Calculated properties

CaGa2Bi2 (R-3m, #166) was studied in r2SCAN+rVV10, where its gallium 4s occupation number per atom equals 1.2, its occupied Ga 4s band centre relative to E_F equals -6.87 eV, its gallium 4p occupation number per atom equals 1.9, its bismuth 6s occupation number per atom equals 1.6, its occupied Bi 6s band centre relative to E_F equals -11.52 eV and its bismuth 6p occupation number per atom equals 3.8.

Within DFT (r2SCAN), Ti2V4Ge3C3 (C2/c, #15) is found to have a germanium 4p occupation number per atom of 2.9, an occupied Ge 4p band centre relative to E_F of -3.72 eV, a carbon 2p occupation number per atom of 3.3 and an occupied C 2p band centre relative to E_F of -4.35 eV.

ordered ZrGe0.75Si0.25 (Pm, #6) was studied in DFT (r2SCAN), where its silicon 3p occupation number per atom equals 2.8 and its occupied Si 3p band centre relative to E_F equals -3.62 eV.

Ba2Pd6GeB (R-3m, #166) was studied in DFT (r2SCAN), where its barium 5p occupation number per atom equals 6.0, its occupied Ba 5p band centre relative to E_F equals -13.44 eV, its palladium 4d occupation number per atom equals 9.4, its occupied Pd 4d band centre relative to E_F equals -3.08 eV, its germanium 4s occupation number per atom equals 1.5 and its occupied Ge 4s band centre relative to E_F equals -9.05 eV.